formula  symmetry  case  method  remark  result
vanadium chromium carbide (VCr2C2)  Cmcm  -  r²SCAN  -  net magnetization 0.00 μ_B/atom
magnesium orthosilicate  Fd-3m  magnesium interstitial (Mg_i)  r2SCAN with HSE06 band edges  further charges may be stable  zero-phonon line energy E_ZPL for capture of a hole by the defect with charge +1 5.02 eV; reorganization energy for hole capture by the q = +1 defect 2.53 eV; mean phonon energy ħω for hole capture at q = +1 72 meV; lower-bound Huang-Rhys factor for capture of a hole by the defect with charge +1 35.3; classical hole capture barrier (q = +1) 0.61 eV; peak photon energy emitted if hole capture by the +1 charge state is radiative 2.48 eV
TaVRu2  P4/mmm  -  r²SCAN  -  Ta 5d projected DOS at the Fermi level (states/eV per Ta atom) 0.90; V 3d projected DOS at the Fermi level (states/eV per V atom) 0.79; Ru 4d projected DOS at the Fermi level (states/eV per Ru atom) 0.69
C22H12S2  P21  -  r2SCAN+rVV10  -  theoretical minimum direct energy gap 1.74 eV
IrNiCu3Al5 intermetallic  Cm  -  r²SCAN  -  length of lattice vector a 12.08 Å; unit-cell parameter b 4.039 Å; length of lattice vector c 6.693 Å; ρ 6.965 g/cm³; ⟨d_NN⟩ 2.455 Å; conventional unit cell angle β 122.7 °
In2SMoO8  Cmmm  -  PBEsol  doubtful  min. optical phonon freq. at Γ (imag. as negative) -393.2 cm-1
amorphous Si0.23As0.18Te0.18Se0.41  -  -  r2SCAN+rVV10  a learned potential made the glass; its conductivities tend to be high  glass-limit thermal conductivity at room temperature from Cahill's formula 0.26 W/m-K; Cahill-Pohl minimum thermal conductivity at high temperature 0.26 W/m-K; longitudinal acoustic velocity 2.27 km/s; transverse sound velocity 1.22 km/s
LaP3O9·3H2O  P-6  -  r²SCAN  has imaginary modes  softest phonon mode frequency (negative if unstable) -40 cm-1; phonon cutoff frequency 3739 cm-1; highest LO phonon frequency at Γ 3739 cm-1
Sc2TiPt3 intermetallic  Immm  -  PBEsol  -  ρ 11.64 g/cm³; energy above the lowest-energy combination of other phases 3 meV/atom; N(E_F) 0.47 per eV per atom
CrCoIrPdPtZn3  P-4m2  -  r²SCAN  -  ρ 12.28 g/cm³; energy above the lowest-energy combination of other phases 84 meV/atom; cohesive energy E_c 4.01 eV per atom; N(E_F) 0.35 per eV per atom
ordered Si0.5Ge0.1Sn0.4  R3m  biaxially strained by +1% in the (10-10) plane  LAK  -  theoretical E_g (direct) 0.177 eV
Ca6GeSi2  Immm  -  r²SCAN  -  maximum ρλ over the transport axes 158 ×10⁻¹⁶ Ω m²; transport spin polarization P_t 2 %
cerium uranium vanadium oxide (CeUVO6)  P-31c  -  r2SCAN+U  -  m_e* 31.00 m_0
Ni3CoSe8  C2/m  -  r2SCAN+rVV10  -  maximum ρλ over the transport axes 29.9 ×10⁻¹⁶ Ω m²
Sn4Zn4Te5Se3  Cmm2  -  LDA  -  DOS within ~0.4 eV of E_F 0.126 states/eV per atom
Ba5(BO3)3Br  C2221  -  DD-RSH-CAM with spin-orbit coupling  -  theoretical energy band gap 7.37 eV
NbCoNiAl  F-43m  -  r²SCAN  -  E_form -0.41 eV per atom
Sc5Ru3 intermetallic  P63/mcm  -  r²SCAN  -  principal EFG component V_zz at the Ru site -11.0 ×10²¹ V/m²; quadrupole asymmetry parameter for ruthenium 0.06; Ru quadrupolar coupling magnitude 122 MHz; highest NQR transition frequency for Ru 36.6 MHz
Ti6GeSb2  P-62m  -  r²SCAN  metallic, and in good metals electrons carry most of the heat  ratio of bulk modulus to shear modulus 2.09; P-wave velocity V_P 5.79 km/s; shear sound velocity 3.13 km/s; average sound velocity 3.49 km/s; Debye temperature T_D 397 K; minimum lattice thermal conductivity κ_min 0.98 W/m-K
LiAg intermetallic  I41/amd  -  r²SCAN  -  ε″ (interband, 3 eV) 2.0; ε″ (interband, 5 eV) 3.4
LaAuO  P4/nmm  -  r²SCAN  -  ε(0) 24.2
cubic barium chloride (110)  -  top layer BaCl2, then BaCl2, from the bulk band edges  HSE06  -  conduction band minimum below the vacuum level 0.59 eV
C18H28Br2  P-1  -  r2SCAN+rVV10  -  elastic tensor component C11 24.5 GPa; elastic tensor component C12 10.1 GPa; elastic tensor component C13 11.9 GPa; elastic tensor component C22 14.4 GPa; elastic tensor component C23 6.6 GPa; elastic tensor component C33 26.8 GPa
BaCa2Zn intermetallic  I4/mmm  -  r²SCAN  -  average interband dielectric loss factor ε″ over the 800–2500 nm band 33
FeSeS  Pmn21  -  r²SCAN  signs depend on the cell's orientation  e15 0.08 C m⁻²; e24 -0.11 C m⁻²; e31 0.32 C m⁻²; e32 0.10 C m⁻²; e33 0.12 C m⁻²
terbium hafnium oxide (Tb2Hf2O7)  Ama2  -  HSE06  -  ρ 9.16 g/cm³; energy above the lowest-energy combination of other phases 27 meV/atom
PbSnZnSe3  I4mm  -  LDA  -  DOS within ~0.2 eV of E_F 0.125 states/eV per atom
ZrHg2In intermetallic  P4/mmm  -  r²SCAN  -  average interband dielectric loss factor ε″ over the 800–2500 nm band 21
ScMnCoGe2  I-4m2  -  r²SCAN  -  Sc 3d projected DOS at the Fermi level (states/eV per Sc atom) 0.61; Mn 3d projected DOS at the Fermi level (states/eV per Mn atom) 0.57; Co 3d projected DOS at the Fermi level (states/eV per Co atom) 1.02; Ge 4s projected DOS at the Fermi level (states/eV per Ge atom) 0.020; Ge 4p projected DOS at the Fermi level (states/eV per Ge atom) 0.23
NaYbGeO4  Pnma  -  r2SCAN shifted to the HSE06 gap  -  refractive index extrapolated to infinite wavelength 1.65; electronic part of the relative permittivity (ε_el) 2.71; n at 589 nm 1.66; Δn (long-wavelength limit) 0.025; birefringence value (Δn) at λ = 589 nm 0.026; Abbe value 73
Cu4Cd2SiGeS8  Pm  -  PBEsol  -  bulk modulus 82 GPa
LiBa4Nb3O12  Im-3m  -  r²SCAN  -  m_e* 0.88 m_0